Computed values

We ran rev-vdW-DF2 on W$_3$Te$_5$S (Cm, No. 8) (remark: doubtful: it includes the strain energy of another functional's geometry) and found that its energy of mixing ΔE$_{mix}$ (reference states: WS$_2$ and WTe$_2$, both in space group R3m) is 16.96 meV per atom.